compound	symmetry	functional	remark	enthalpy of formation [eV atom⁻¹]
TaPt₄Ni₄	I4/mmm, #139	AM05	doubtful: it includes the strain energy of another functional's geometry	-0.3
Na2CrV2Se6	C2/m	DFT-r2SCAN	-	-1.0
Zn4Te2SSe	Cm	DFT-r2SCAN	-	-0.7
ScMn₆Sn₄Ge₂	P6/mmm, #191	DFT-r2SCAN	-	-0.2
HgGaAlSe3Te	P1	DFT-r2SCAN	-	-0.6
AlSi₈As	R3m, #160	r2SCAN+rVV10	-	-0.1
CeB₄	P4/mbm, #127	r2SCAN+D3	-	-0.7
Co4NiCu	P3m1	SOGGA	doubtful: it includes the strain energy of another functional's geometry	0.0